[r²SCAN] TiVC (space group P3m1): titanium 3d occupation number per atom = 2.8, E_F-referenced center of mass of the occupied Ti 3d partial DOS = -2.04 eV, vanadium 3d occupation number per atom = 3.8, E_F-referenced center of mass of the occupied V 3d partial DOS = -2.05 eV, carbon 2p occupation number per atom = 3.3, E_F-referenced center of mass of the occupied C 2p partial DOS = -3.87 eV